DFT results

According to r2SCAN with spin–orbit coupling, valence-band holes in tungsten difluoride dioxide (Cmcm) has a S at carrier concentration 1e+18 cm⁻³ and T = 600 K of 721 uV/K, a S at carrier concentration 1e+19 cm⁻³ and T = 600 K of 522 uV/K, a S at carrier concentration 1e+20 cm⁻³ and T = 600 K of 324 uV/K and a S at carrier concentration 1e+21 cm⁻³ and T = 600 K of 129 uV/K.

According to DFT-r2SCAN, PbIr$_{4}$S$_{8}$ (C2) has an atomic volume of 18.2 Å³ per atom.

According to at 0 K, r2SCAN, Ca2BeSi2O7 (P-421m) has a largest linear electro-optic coefficient at constant strain of 0.05 pm/V, a n³r^S in the optimum orientation of 0.3 pm/V and a max. n³r^S/ε (ε parallel to the field) of 0.03 pm/V.

According to r2SCAN+U+rVV10, Y$_{2}$V$_{2}$Si$_{3}$O$_{12}$ (I4$_{1}$/acd) has an E$_{form}$ of -3.20 eV per atom.

At the r2SCAN shifted to the HSE06 gap level, K$_{3}$Tl$_{3}$MnO$_{8}$ (R$\bar{3}$m) shows a long-wavelength refractive index of 2.13, a high-frequency relative permittivity of 4.55, an optical constant n at 589 nm of 2.26, a static electronic birefringence of 0.256, an optical birefringence at 589 nm of 0.322 and an optical absorption edge at 1 μm⁻¹ (direct transitions only) of 2.98 eV.

According to r2SCAN+D3(BJ), InBiCl$_{6}$ (P312) has a theoretical band gap of 3.75 eV.

At the r2SCAN+U level, W$_{4}$O$_{7}$ (Fd$\bar{3}$m) shows a shear modulus μ of 137 GPa and a modulus of elasticity of 351 GPa.

At the DFT-r2SCAN level, Sr3Pd2Zn2P4 (P-3m1) shows an atomic volume of 21.4 Å³ per atom.

According to DFT-r2SCAN, Ca$_{3}$BiO$_{6}$ (R$\bar{3}$) has an E$_{form}$ of -2.25 eV per atom.

At the DFT-r2SCAN level, Sc$_{4}$RhIr$_{2}$ (R$\bar{3}$m) shows an a-axis plasma energy of 3.6 eV and a plasma energy along the c axis of 4.0 eV.

At the r2SCAN+rVV10 level, orthorhombic zirconium digermanide (010) deposited on zircon-type NbBO$_{4}$(110) (remark: this method failed a lab check: work of separation) shows an ideal work of separation of 1.73 J/m^2.

At the DFT-r2SCAN level, Ti4RhPd3 (P4/mmm) shows a d ln M/d ln V of 1.17 and a bulk modulus of elasticity of 172 GPa.

At the r2SCAN with spin–orbit coupling level, chalcopyrite cadmium tin arsenide (I$\bar{4}$2d) (remark: The undoped crystal's own electrons and holes change the coefficient by 10 μV/K or more up to 10¹⁹ per cm³ at 300 K, up to 10¹⁹ at 600 K and up to 10²⁰ at 900 K, and the second set's often at heavier doping and lower temperature too. Those values, of which some even have their sign reversed, hang on the gap, and on giving electrons and holes the same relaxation time. r2SCAN usually makes a gap too narrow. HSE06 gives these bands a gap of 0.25 eV) shows a Seebeck coefficient at zero doping and T = 300 K of -77 uV/K, a Seebeck coefficient at zero doping and T = 600 K of -64 uV/K and a Seebeck coefficient at zero doping and T = 900 K of -54 uV/K.

According to DFT-r2SCAN, CoFeAlS$_{4}$ (P4$_{1}$22) has a 3d-projected electron count per Co site in the occupied bands of 7.7, an occupied Co 3d band center relative to the valence band maximum of -1.98 eV, a 3d-projected electron count per Fe site in the occupied bands of 6.4, an occupied Fe 3d band center relative to the valence band maximum of -3.22 eV, a 3p-projected electron count per Al site in the occupied bands of 1.7 and a 3p-projected electron count per S site in the occupied bands of 4.7.

At the DFT-r2SCAN level, Sc$_{3}$Ru$_{3}$As$_{2}$P(10$\bar{1}$0) surface (P$\bar{6}$2m) (Sc-terminated, with As beneath) shows a scalar surface stress ½ Tr f (positive if tensile) of 3.1 N/m.

At the r2SCAN with spin–orbit coupling level, ordered Cd$_{0.75}$Zn$_{0.25}$O (Pmn2$_{1}$) (remark: The undoped crystal's own electrons and holes change the coefficient by 10 μV/K or more up to 10¹⁸ per cm³ at 300 K, up to 10¹⁹ at 600 K and up to 10²⁰ at 900 K, and the second set's often at heavier doping and lower temperature too. Those values, of which some even have their sign reversed, hang on the gap, and on giving electrons and holes the same relaxation time. r2SCAN usually makes a gap too narrow. HSE06 gives these bands a gap of 1.29 eV) shows a Seebeck coefficient along a at zero doping and T = 300 K of -366 uV/K, a Seebeck coefficient along a at zero doping and T = 600 K of -185 uV/K, a Seebeck coefficient along a at zero doping and T = 900 K of -137 uV/K, an undoped b-axis Seebeck coefficient at 300 K of -370 uV/K, an undoped b-axis Seebeck coefficient at 600 K of -184 uV/K and an undoped b-axis Seebeck coefficient at 900 K of -134 uV/K.

At the r2SCAN with HSE06 band edges level, N replacing S in ordered Mg$_{0.25}$Zn$_{0.75}$S (P$\bar{4}$3m) shows an emission bandwidth at 300 K for electron capture by a center of charge 0 of 0.40 eV.

At the DFT-HSE06 level, Ga$_{7}$Te$_{10}$ (R32) shows a Seebeck coefficient along a at zero doping and T = 900 K of -371 uV/K and an undoped thermopower at 900 K with ∇T along c of -516 uV/K.

According to DFT-r2SCAN, CrCo$_{3}$Ni (P$\bar{1}$) has an average Bader volume of Cr of 10.0 Å^3, an average Bader volume of Co of 11.3 Å^3 and an average Bader volume of Ni of 11.3 Å^3.

According to DFT-HSE06, TiZnAl (P-6m2) (remark: without LO-TO splitting) has a top zone-centre optical mode of 359 cm^-1.

At the r2SCAN+rVV10 level, ordered AgIn$_{0.5}$Ga$_{0.5}$Se$_{2}$ (I$\bar{4}$) shows a zz component of the In electric-field-gradient tensor in its principal axis system of -0.78 ×10²¹ V/m², a quadrupole asymmetry parameter for indium of 0.00, an absolute value of the nuclear quadrupole coupling constant of indium of 14.5 MHz, a highest-frequency In NQR line of 2.42 MHz, a zz component of the Ga electric-field-gradient tensor in its principal axis system of 0.28 ×10²¹ V/m² and a quadrupole asymmetry parameter for gallium of 0.00.

According to DFT-r2SCAN, Hf$_{3}$Co$_{7}$Ni$_{2}$ (R$\bar{3}$m) has an average Bader volume of Hf of 13.6 Å^3, an average Bader volume of Co of 13.0 Å^3 and an average Bader volume of Ni of 12.5 Å^3.

According to r2SCAN+rVV10, YPS4 (C2/m) has an E$_{exf}$ per unit area of 13.6 meV/Å^2, an energy cost per atom of exfoliating a layer of 54 meV/atom, a single-layer ionisation potential of 6.76 eV, a depth of the monolayer conduction band minimum below the vacuum level of 4.60 eV and a monolayer thickness excluding van der Waals radii of 4.28 angstrom.

At the r2SCAN+rVV10 level, Tl$_{3}$NdDy$_{2}$Te$_{6}$ (C2/m) (remark: 4f levels left out) shows a theoretical band gap of 0.72 eV.

At the DFT-r2SCAN level, BiSc4N2S (P-6m2) shows a Sc–N nearest-neighbor distance of 2.25 angstrom, a Sc–S nearest-neighbor distance of 2.61 angstrom and a Bi–Sc nearest-neighbor distance of 3.12 angstrom.

According to DFT-HSE06, K2Sb4O11 (C2/m) has a magnetic moment of 0.00 μ_B/atom.

According to r2SCAN0, fergusonite LaNbO4 (C2/c) has a high-frequency relative permittivity of 4.00.

According to DFT-HSE06, the In self-interstitial in Ra$_{2}$In$_{2}$O$_{5}$ (Ima2) has a (+3/+1) transition level above the valence band of 1.66 eV and a (+3/+1) transition level below the conduction band of 0.23 eV.

At the r2SCAN+U level, Ca$_{2}$CoNbO$_{6}$ (P2$_{1}$/c) (remark: without LO-TO splitting) shows a top zone-centre optical mode of 820 cm^-1.

At the r2SCAN+rVV10 shifted to the HSE06 gap level, Rb$_{2}$BeSe$_{2}$ (Ibam) shows a RI at 589 nm (along a) of 2.06, a RI at 589 nm (along b) of 2.07 and a refractive index along the c axis at 589 nm of 2.13.

According to r2SCAN+rVV10, HfIrSiTe$_{6}$ (P2/m) has a mass density of 7.11 g/cm^3, a ΔE vs. competing phases of 52 meV/atom, a cohesive energy of the solid of 4.26 eV per atom and a density of states at the Fermi energy of 0.19 per eV per atom.

According to a dielectric-dependent hybrid with spin–orbit coupling, the junction between lanthanum scandate and PbZr$_{x}$Hf$_{1-x}$O$_{3}$ (x = 0.5) grown on PbZr$_{0.5}$Hf$_{0.5}$O$_{3}$(001) (remark: this method failed a lab check: barrier for electrons) has a barrier height for electrons going from LaScO$_{3}$ to PbZr$_{0.5}$Hf$_{0.5}$O$_{3}$ of -1.790 eV.